- orthorhombic calcium lanthanum silicide Ca2LaSi4 (Immm, #71): r²SCAN nearest neighbours (Si–Si) 2.39 Å, nearest neighbours (Ca–Si) 3.08 Å, nearest neighbours (La–Si) 3.22 Å
- Sr(VO)2(PO4)2·4H2O (Cc): r2SCAN+U nearest neighbours (H–O) 0.97 Å, nearest neighbours (P–O) 1.53 Å, nearest neighbours (V–O) 1.60 Å, nearest neighbours (Sr–O) 2.54 Å
- tetragonal Os-Al compound Os2Al3 (I4/mmm, #139): r²SCAN nearest neighbours (Os–Al) 2.53 Å
- hexagonal Nb-Fe compound NbFe3 (P6_3/mmc, #194): r²SCAN nearest neighbours (Fe–Fe) 2.40 Å, nearest neighbours (Nb–Fe) 2.77 Å
- hexagonal magnesium hafnium boride MgHfB4 (P6/mmm, #191): r²SCAN nearest neighbours (B–B) 1.80 Å, nearest neighbours (Hf–B) 2.49 Å, nearest neighbours (Mg–B) 2.53 Å
- tetragonal lanthanum nickel iridium arsenide La2Ni3IrAs4 (P-4m2, #115): r²SCAN nearest neighbours (Ni–As) 2.39 Å, nearest neighbours (Ir–As) 2.51 Å, nearest neighbours (La–As) 3.19 Å
- orthorhombic zirconium rhodium phosphide Zr3Rh4P4 (Immm, #71): r²SCAN nearest neighbours (Rh–P) 2.30 Å, nearest neighbours (Zr–P) 2.75 Å
- monoclinic sodium molybdenum fluoride NaMoF4 (P2_1/c, #14): r2SCAN+U nearest neighbours (Mo–F) 2.01 Å, nearest neighbours (Na–F) 2.22 Å
- Ca4LaPd2 (P21/m): r²SCAN nearest neighbours (Ca–Pd) 2.90 Å, nearest neighbours (La–Pd) 2.90 Å
- tetragonal lithium neptunium oxide Li3NpO4 (I4/mmm, #139): r²SCAN nearest neighbours (Np–O) 1.97 Å, nearest neighbours (Li–O) 2.07 Å
- cubic strontium silver titanium oxide Sr4AgTi3O12 (Im-3m, #229): r²SCAN nearest neighbours (Ti–O) 1.91 Å, nearest neighbours (Ag–O) 2.03 Å, nearest neighbours (Sr–O) 2.78 Å
- monoclinic lanthanum copper silicide LaCu3Si2 (C2/m, #12): r²SCAN nearest neighbours (Cu–Si) 2.36 Å, nearest neighbours (La–Si) 3.13 Å
- CuGaAl2 (P4/mmm): r²SCAN nearest neighbours (Cu–Al) 2.58 Å, nearest neighbours (Ga–Ga) 2.79 Å
- trigonal actinium zinc iron oxide Ac3ZnFe2O9 (P-3m1, #164): r2SCAN+U nearest neighbours (Fe–O) 1.93 Å, nearest neighbours (Zn–O) 2.03 Å, nearest neighbours (Ac–O) 2.79 Å
- monoclinic Y4W2Si3C3 (C2/c, #15): r²SCAN nearest neighbours (W–C) 2.12 Å, nearest neighbours (Si–Si) 2.41 Å, nearest neighbours (Y–C) 2.45 Å
- tetragonal Ba-Al compound Ba8Al (I4/mmm, #139): r²SCAN nearest neighbours (Ba–Al) 3.73 Å, nearest neighbours (Ba–Ba) 4.09 Å
- orthorhombic Ca-Ir-In compound CaIr2In3 (Cmcm, #63): r²SCAN nearest neighbours (Ir–In) 2.70 Å, nearest neighbours (Ca–Ir) 3.13 Å
- U2H2BrCl3 (P3m1): r2SCAN+rVV10 nearest neighbours (U–H) 2.27 Å, nearest neighbours (U–Cl) 2.88 Å, nearest neighbours (H–Br) 3.00 Å
- C3H5CdCl3N2 (C2/c): r2SCAN+rVV10 nearest neighbours (N–H) 1.04 Å, nearest neighbours (C–H) 1.08 Å, nearest neighbours (H–Cl) 2.10 Å, nearest neighbours (Cd–Cl) 2.54 Å
- Ba2SnSbO6 (Fm-3m): r²SCAN nearest neighbours (Sb–O) 2.08 Å, nearest neighbours (Sn–O) 2.11 Å, nearest neighbours (Ba–O) 2.96 Å
- RhIrCu (P63mc): r²SCAN nearest neighbours (Rh–Cu) 2.62 Å, nearest neighbours (Ir–Cu) 2.64 Å
- monoclinic Na3AlB4O9 (P2_1/m, #11): r²SCAN nearest neighbours (B–O) 1.37 Å, nearest neighbours (Al–O) 1.75 Å, nearest neighbours (Na–O) 2.17 Å
- rhombohedral Te2Se (R3m, #160): r2SCAN+rVV10 nearest neighbours (Te–Se) 2.84 Å, nearest neighbours (Te–Te) 3.00 Å
- ZrCuGaGe (P4/nmm): r²SCAN nearest neighbours (Cu–Ge) 2.53 Å, nearest neighbours (Ga–Ga) 2.71 Å, nearest neighbours (Zr–Ge) 2.77 Å
- rhombohedral Ca-Cu-Al compound Ca2Cu15Al2 (R-3m, #166): r²SCAN nearest neighbours (Cu–Cu) 2.44 Å, nearest neighbours (Al–Al) 2.58 Å, nearest neighbours (Ca–Cu) 3.03 Å
- trigonal lanthanum gold arsenide LaAuAs (P3m1, #156): r²SCAN nearest neighbours (Au–As) 2.59 Å, nearest neighbours (La–Au) 3.17 Å
- orthorhombic CuMnGeS4 (Imma, #74): r²SCAN nearest neighbours (Cu–S) 2.25 Å, nearest neighbours (Mn–S) 2.39 Å, nearest neighbours (Ge–S) 2.41 Å
- trigonal rubidium lithium plutonium fluoride Rb3Li2PuF9 (P-3m1, #164): r²SCAN nearest neighbours (Li–F) 1.91 Å, nearest neighbours (Pu–F) 2.15 Å, nearest neighbours (Rb–F) 2.76 Å
- Y2CO (R-3m): r²SCAN nearest neighbours (Y–C) 2.46 Å, nearest neighbours (Y–O) 2.51 Å
- cubic potassium nickel hydride K2NiH6 (Fm-3m, #225): r²SCAN nearest neighbours (Ni–H) 1.50 Å, nearest neighbours (K–H) 2.84 Å
- tetragonal barium yttrium titanium oxide Ba2YTi3O8 (P4/mmm, #123): r2SCAN+U nearest neighbours (Ti–O) 1.94 Å, nearest neighbours (Y–O) 2.47 Å, nearest neighbours (Ba–O) 2.79 Å
- orthorhombic calcium scandium selenide CaSc2Se3 (Immm, #71): r²SCAN nearest neighbours (Sc–Se) 2.74 Å, nearest neighbours (Ca–Se) 2.81 Å